DFT results

formula & space group & method & remark & result \\
\hline
sodium silanide & R3m, No. 160 & DFT (r2SCAN) & - & magnetic moment per formula unit 0.00 μB \\
KBi(BO3)2 & R-3, No. 148 & HSE06+D3 & - & magnetic moment 0.00 μB/formula unit \\
TiIrO3 & R3c & DFT (PBE) & another spin order may be lower & net magnetic moment 0.99 μB/formula unit \\
HoFe3B2 & P6/mmm & PBEsol+SOC & doubtful: a reported test of magnetic order or of stability may not show what is said of it; other calculations of this phase find no net moment & magnetic moment 6.64 μB per formula unit \\
BaAgO2Br & Cmcm, No. 63 & r²SCANh & - & magnetic moment 0.00 μB/formula unit \\
manganese antimonide & P6_3/mmc, No. 194 & DFT (PBEsol) & - & total spin moment per formula unit 2.98 μB \\
GaAs5 & Pna2_1, No. 33 & r²SCAN+rVV10 & - & net magnetisation per formula unit 0.00 μB \\
MgMnF6 & P312, No. 149 & SCAN & another spin order may be lower & net magnetic moment 3.00 μB/formula unit \\
Mn4Pd2Ge3 & Amm2, No. 38 & DFT (r2SCAN) & - & total magnetic moment per formula unit 8.33 μB \\
Cu3AsS4 & P-43m, No. 215 & DFT (r2SCAN) & - & total magnetic moment per formula unit 0.00 μB \\
C14H14F2N2NiO10S2 & P-1 & r²SCAN+rVV10 & - & magnetic moment 2.00 μB/formula unit \\
L11 PtCu & - & DFT (r2SCAN) & - & magnetic moment 0.00 μB/formula unit \\
cesium nitrite & Cmcm, No. 63 & DFT (r2SCAN) & - & magnetic moment 0.00 μB/formula unit \\
ZrTi2Ga5 & I4/mmm & r²SCAN+rVV10 & - & total magnetic moment per formula unit 0.00 μB \\
Ba3NbFe2S9 & P-3m1, No. 164 & DFT (PBEsol) & another spin order may be lower & total spin moment per formula unit 6.72 μB \\
Co4Zn & I4/m, No. 87 & DFT-LDA & - & total spin moment per formula unit 5.70 μB \\
Gd3InO & Pm-3m, No. 221 & hybrid DFT (HSE06) & other calculations of this phase find no net moment & magnetic moment 22.42 μB per formula unit \\
Mg2NiH4 & P213 & r²SCAN+rVV10 & - & total spin moment 0.00 μB/formula unit \\
LiMnF3 & Pm-3m, No. 221 & LDA+U & - & total magnetic moment 0.00 μB/formula unit \\
La2Pa2TiN5 & Immm, No. 71 & DFT (r2SCAN) & - & net moment 0.99 μB/formula unit \\
Hf5In2B8 & P-3m1, No. 164 & DFT (r2SCAN) & - & magnetic moment 0.00 μB/formula unit \\
PbAu3O6 & C2/m, No. 12 & DFT (r2SCAN) & the magnetic order is undecided & total spin moment 0.81 μB per formula unit \\
KVTe2 & R3m, No. 160 & DFT (PBEsol) & another spin order may be lower & total moment μ_tot 2.01 μB per formula unit \\
CaNiSi2O6 & C2/c, No. 15 & r²SCAN+U & - & total magnetic moment per formula unit 0.00 μB \\